DFT results

Compound & Space group & Method & Result \\
\hline
Cu2GeTeSe2 & Cmc21, no. 36 & N12 & volume of the conventional unit cell (24 atoms) 551.3 Å³ \\
SnCd2Cs2Te4 & C2/m, no. 12 & SevenNet-l3i5 (machine-learned potential) & volume of the conventional unit cell 726.3 Å³; number of formula units Z 2; volume per atom 40.35 Å³ \\